Computed values

[DFT-r2SCAN] MgGd3O (Pm-3m): cohesive energy E_c = 4.57 eV/atom, ρ_calc = 7.27 g cm⁻³
[r²SCAN+rVV10] Na2U2PuSe6 (C2/m): cohesive energy E_c = 4.73 eV/atom, ρ_calc = 6.58 g cm⁻³, spin-orbit-corrected formation energy per atom = -1.607 eV/atom
[r²SCAN+rVV10] AuCsI6 (P-1): cohesive energy E_c = 2.17 eV/atom, ρ_calc = 5.44 g cm⁻³, spin-orbit-corrected formation energy per atom = -0.495 eV/atom
[r²SCAN+rVV10] Ba3InN (P-1): cohesive energy E_c = 3.39 eV/atom, ρ_calc = 4.74 g cm⁻³
[r²SCAN+rVV10] CsPbNpTe3 (P21/m): cohesive energy E_c = 3.78 eV/atom, ρ_calc = 6.28 g cm⁻³, spin-orbit-corrected formation energy per atom = -1.009 eV/atom